Computed values

tetragonal BeNi2Si (beryllium nickel silicide) (P4/mmm) by HSE12s -> bulk modulus 203 GPa
tetragonal Ba4Fe2S4I5 (I4/m) by r2SCAN+rVV10 -> bulk modulus 31 GPa